{"compound": "Ru5Sn7", "space_group": "I4mm", "system": "Si substituting for Sn (site 3 of 3), 1 in 21", "method": "r2SCAN", "ΔE_sub [eV]": -0.07}